Simulation summary

At the r2SCAN level, GeO2, doped with 10^15 cm⁻³ Al, grown at 950 °C with anion share 1 shows a Fermi level at 300 K of 0.275 eV, a log10 of the solubility per cm³ of 20.38 and a supersaturation of -2.25 eV.
According to r2SCAN, (Li, Bi)-codoped ZnO (10^16.65 and 10^16 cm⁻³, respectively) grown at 1300 °C and an anion share of 1 has a Fermi level at 300 K of 0.200 eV, an acceptor level of 0.234 eV, a log10 of the compensating charge per cm³ of 16, a log10 of the solubility per cm³ of 21.14 and a supersaturation of -0.123 eV.